Simulation summary

r2SCAN run on K2YF5 (Pnma, orthorhombic), at 300 K finished: cubic anharmonicity of the forces at classical thermal amplitudes as a percentage of the harmonic term = 22, 4ph percentage of the scattering rate of heat-carrying modes = 13, percentage of κ_lat carried by phonon coherences = 32
r2SCAN run on Li3Pa2USe6 (C2/m) finished: ΔH_f = -1.5 eV atom⁻¹
LDA run on Ba3ZrTi2O9 (Pmm2), +1% biaxial strain in the (010) plane finished: CBM effective mass = 0.68 m₀
r²SCAN with HSE06 band edges run on a-HfSiO4/Au3Pt interface (remark: a learned potential made the glass; doubtful) finished: p-type Schottky barrier = 3.57 eV
r²SCAN+rVV10 run on NiS2 (R-3m, rhombohedral) finished: interband part of Im ε(ω) at a photon energy of 0.5 eV = 2.2, interband part of Im ε(ω) at a photon energy of 0.75 eV = 9.7, interband part of Im ε(ω) at a photon energy of 1 eV = 14, interband part of Im ε(ω) at a photon energy of 1.25 eV = 25, interband part of Im ε(ω) at a photon energy of 1.5 eV = 25, interband part of Im ε(ω) at a photon energy of 2 eV = 24
optB88-vdW run on BaSr3Pd4Te4 (C2, monoclinic) (remark: doubtful: it includes the strain energy of another functional's geometry) finished: alloy formation enthalpy from the I41md parent compounds BaPdTe and SrPdTe = 5.191 meV/atom
r²SCAN+rVV10 run on Ba8RhP3Br4 (R-3m, rhombohedral) finished: Bader partial charge averaged over Ba sites = 1.33 e, Bader partial charge averaged over Rh sites = -1.60 e, Bader partial charge averaged over P sites = -1.87 e, Bader partial charge averaged over Br sites = -0.85 e
optB86b-vdW run on Sn3Pt2S8Se2 (P3m1, trigonal), -1.5% uniaxial strain along [11-20] finished: calculated minimum direct band gap = 1.275 eV
r²SCAN with spin–orbit coupling run on NbFeRuGa (F-43m) finished: Nb orbital moment for magnetization along [1 −1 1] = -0.003 μB, Fe orbital moment for magnetization along [1 −1 1] = 0.008 μB, Ru orbital moment for magnetization along [1 −1 1] = 0.003 μB, Nb orbital moment for magnetization along [110] = -0.001 μB, Fe orbital moment for magnetization along [110] = 0.012 μB, Ru orbital moment for magnetization along [110] = -0.001 μB
r²SCAN with spin–orbit coupling run on BaMoON2 (C2221, orthorhombic) (remark: The undoped crystal's own electrons and holes change the coefficient by 10 μV/K or more up to 10¹⁸ per cm³ at 900 K, and the second set's often at heavier doping and lower temperature too. Those values hang on the gap, and on giving electrons and holes the same relaxation time. r2SCAN usually makes a gap too narrow. HSE06 gives these bands a gap of 1.85 eV) finished: intrinsic S at 600 K = -607 uV/K, intrinsic S at 900 K = -453 uV/K
PET-OMAD-S (machine-learned potential) run on TiTaAl6 (C2/m, monoclinic) finished: min. optical phonon freq. at Γ (imag. as negative) = 145.2 1/cm
HSE06 with spin–orbit coupling run on AlAs0.3125Sb0.6875/In0.5625Ga0.4375As on InP(001) finished: CBO (In0.5625Ga0.4375As relative to AlAs0.3125Sb0.6875) = -0.899 eV, VBO (AlAs0.3125Sb0.6875 relative to In0.5625Ga0.4375As) = 0.176 eV, calculated energy gap of AlAs0.3125Sb0.6875 = 1.324 eV, calculated energy gap of In0.5625Ga0.4375As = 0.601 eV